Simulation summary

strained cells' stresses (r2SCAN) run on Ag2MgGeTe4 in I-4, temperature: 900, bands: hse06, carriers: electrons, doping: 19 finished: longitudinal modulus, as AMSET was given it = 60 GPa
strained cells' stresses (r2SCAN) run on Ba3BN3 in P212121, temperature: 900, bands: hse06, carriers: electrons, doping: 19 finished: longitudinal modulus, as AMSET was given it = 66 GPa
strained cells' stresses (r2SCAN+rVV10) run on HfSe2 in P-3m1 finished: longitudinal modulus, as AMSET was given it = 68 GPa
strained cells' stresses (r2SCAN+rVV10) run on CuAu-I Ga0.5Al0.5As finished: longitudinal modulus, as AMSET was given it = 138 GPa
strained cells' stresses (r2SCAN) run on CuAgP4 in P21, temperature: 600, bands: hse06, carriers: holes, doping: 19 finished: longitudinal modulus, as AMSET was given it = 137 GPa
strained cells' stresses (r2SCAN+rVV10) run on Se8S in C2 finished: longitudinal modulus, as AMSET was given it = 35 GPa
strained cells' stresses (r2SCAN+rVV10) run on 1T-SnSe2 in P-3m1, temperature: 300, carriers: holes, doping: 20 finished: longitudinal modulus, as AMSET was given it = 59 GPa
strained cells' stresses (r2SCAN+rVV10) run on AgMg2GaSe4 in Pmn21, temperature: 900, bands: hse06, carriers: holes, doping: 19 finished: longitudinal modulus, as AMSET was given it = 77 GPa